formula, symmetry, system, functional, remark, result
CaLa3Y2Se6, No. 12, -, r²SCAN+rVV10, -, mean atoms-in-molecules (AIM) charge on Ca 1.42 e; mean atoms-in-molecules (AIM) charge on La 1.48 e; mean atoms-in-molecules (AIM) charge on Y 1.77 e; mean atoms-in-molecules (AIM) charge on Se -1.57 e
Mg2Ga2Te2S3, No. 164, -, "derived from AMSET without the carriers' screening of phonons (r²SCAN's bands fitted to HSE06's, with spin-orbit coupling), and from the phonons' Boltzmann equation (r²SCAN+rVV10)", -, p-type zT_max at 600 K with κ_lat extrapolated from 300 K 0.164
Li2BiTe3, P-1, -, HSE, -, calculated E_g (direct) 0.75 eV; calculated SOC-corrected band gap 0.33 eV
ScAlCl6, No. 5, -, r²SCAN+rVV10, -, Sc 3d orbital occupancy per atom 1.5; Al 3p orbital occupancy per atom 1.5; Cl 3p orbital occupancy per atom 5.4; centre of gravity of the occupied Cl 3p states with respect to the top of the valence band -1.57 eV
Cs2ZnSi, Cmcm, -, r²SCAN, doubtful, electron effective mass 0.49 m_0
NbSi2 contact on Ge (110), -, -, r²SCAN, -, areal energy density of the interface 1.28 J/m²
AgBi5Nb4O18, No. 8, -, r²SCAN, -, avg. Bader vol. (Ag) 16.3 Å³; avg. Bader vol. (Bi) 18.5 Å³; avg. Bader vol. (Nb) 9.2 Å³; avg. Bader vol. (O) 13.2 Å³
Fe3C-type Pt3Si, -, -, r²SCAN, -, (ρλ)_max (worst transport axis) 35.3 ×10⁻¹⁶ Ω m²
Cd3ZnS2Te2, P3m1, at 3 GPa, GGA-PBEsol, -, softest optical mode frequency at q = 0 (negative if unstable) 17.79 cm-1
G-phase Cr6Ni16Si7, -, -, r²SCAN+SOC, -, spin part of the magnetisation 0.29 T
zircon-type HfSiO4, -, "Na diffusing interstitially, singly positive", HSE, this method missed its lab check, energy barrier to migration along [0 0 1] 0.17 eV
K2CaH3F, No. 71, +1% biaxial strain in the (001) plane, DFT-LDA, -, V/N 18 Å³/atom
Y2MoSiO8, No. 82, positive charge carriers (holes), r²SCAN+SOC, "The holes are so heavy that they may hop rather than move in bands, which the calculation assumes", maximum power factor divided by relaxation time at room temperature 20 ×10¹⁰ W/(m K² s); maximum power factor divided by relaxation time at 600 K 20 ×10¹⁰ W/(m K² s); maximum power factor divided by relaxation time at 900 K 19 ×10¹⁰ W/(m K² s)
Cs2Y2Te3Se, P3m1, -, r²SCAN+rVV10, -, formation energy relative to the convex hull 11 meV atom⁻¹; cohesive energy 4.31 eV per atom; crystal density 5.09 g/cm^3; DFT+SOC formation energy -1.750 eV per atom
Co3O3(PO4), No. 160, -, r²SCAN+U, -, calculated VBM–CBM gap 1.6 eV
PdSn2, No. 225, -, vdW-DF2, -, softest optical mode frequency at q = 0 (negative if unstable) 92.85 cm-1